Task: estimate the r2SCAN+rVV10 result for KHgS(0 0 1) surface in C2/m (d_slab = 21.3 Å) (remark: doubtful: it includes the strain energy of another functional's geometry).
Answer: surface energy 0.27 J/m2

Task: estimate the r²SCAN result for the (331) surface of Sr2Ir in Fm-3m.
Answer: surface energy 0.61 J/m2

Q: What does HSEsol give for the (110) surface of AuCuSn3 in P-1 (7.6 Å film) (remark: doubtful: it includes the strain energy of another functional's geometry)?
A: The surface energy is 0.61 J/m2.

Task: estimate the r²SCAN result for tetragonal diiron boride(1 0 3) surface in I4/mcm.
Answer: surface energy 2.86 J/m2

Task: estimate the r²SCAN result for Ag16Ta15MoO48(1 -1 2) surface in P1.
Answer: surface energy 1.22 J/m2

Task: estimate the PBEsol+SOC result for Li3CeBi2(10-10) surface in P-3m1 (d_slab = 12.1 Å).
Answer: surface energy 0.89 J/m2

Task: estimate the PBEsol result for the (010) surface of Rb2In2As2O in C2/m (6.4 Å film).
Answer: surface energy 0.53 J/m2

Task: estimate the HISS result for FeCoSi(10-10) surface in P-62m (d_slab = 20.3 Å) (remark: doubtful: it includes the strain energy of another functional's geometry).
Answer: surface energy 2.03 J/m2

Task: estimate the r²SCAN result for the (100) surface of half-Heusler MnPtSn in F-43m (ending in half a plane of Pt over MnSn).
Answer: surface energy 1.37 J/m2

Q: What does PET-MAD-S 1.6 (machine-learned potential) give for the (110) surface of ZrAuIn in F-43m (15.9 Å film)?
A: The surface energy is 1.60 J/m2.

Task: estimate the PBEsol result for Sr2PtNiO6(11-20) surface in R-3 (d_slab = 11.1 Å).
Answer: surface energy 1.06 J/m2

Task: estimate the r²SCAN result for the (021) surface of HfSnO4 in Pmn21.
Answer: surface energy 1.37 J/m2

Task: estimate the HISS result for FeRhPdZn(1 1 0) surface in F-43m (d_slab = 6.3 Å) (remark: doubtful: it includes the strain energy of another functional's geometry).
Answer: surface energy 1.53 J/m2

Task: estimate the PBEsol result for Rb2HgGeSe4(0 0 1) surface in I-42m (d_slab = 6.9 Å).
Answer: surface energy 0.58 J/m2

Task: estimate the PET-OMat-S (machine-learned potential) result for the (11-20) surface of millerite (NiS) in R3m (18.8 Å film).
Answer: surface energy 0.48 J/m2

Q: What does r²SCAN give for the (110) surface of ZnBe31O32 in P-4m2?
A: The surface energy is 3.90 J/m2.

Task: estimate the r²SCAN result for Mg2NiGe2(2 0 -1) surface in C2/m (without spin polarization).
Answer: surface energy 0.81 J/m2

Q: What does r2SCAN+rVV10 give for Ge2Te3(0001) surface in R-3?
A: The surface energy is 0.13 J/m2.

Q: What does r²SCAN give for TiFeAl2(2 1 1) surface in I4/mmm (remark: perhaps lowered by a distortion)?
A: The surface energy is 1.65 J/m2.

Q: What does r²SCAN give for PdPtGaAl(0 0 1) surface in P2_1?
A: The surface energy is 1.36 J/m2.

Q: What does r²SCAN give for a (1 1 0)-oriented surface of magnesium orthovanadate (Mg3V2O8) in P4_332?
A: The surface energy is 1.23 J/m2.

Q: What does PBEsol give for Li2PtAl2(0001) surface in R-3m?
A: The surface energy is 0.83 J/m2.

Q: What does r2SCAN+rVV10 give for Al3AsP2(0 1 0) surface in Cmc2_1?
A: The surface energy is 0.98 J/m2.

Q: What does r²SCAN give for a (0 1 2)-oriented surface of strontium zinc oxide (SrZnO2) in Pnma?
A: The surface energy is 1.10 J/m2.